With HSE06 with spin-orbit coupling, we obtain for 1T-platinum disulfide a minimum direct gap minus fundamental gap from HSE06 with spin-orbit coupling of 0.32 eV and a HSE06 band gap reduction due to spin-orbit coupling of -0.08 eV.
With HSE06 with spin-orbit coupling, we obtain for ordered PtSe₀.₅S₀.₅ in P4̄m2, no. 115 a minimum direct gap minus fundamental gap from HSE06 with spin-orbit coupling of 0.00 eV and a HSE06 band gap reduction due to spin-orbit coupling of -0.01 eV.
With HSE06 with spin-orbit coupling, we obtain for KP₇ in P2₁/m, no. 11 a minimum direct gap minus fundamental gap from HSE06 with spin-orbit coupling of 0.27 eV and a HSE06 band gap reduction due to spin-orbit coupling of 0.00 eV.
With HSE06 with spin-orbit coupling, we obtain for Na2PdAs2 in Cmcm a minimum direct gap minus fundamental gap from HSE06 with spin-orbit coupling of 0.21 eV and a HSE06 band gap reduction due to spin-orbit coupling of 0.00 eV.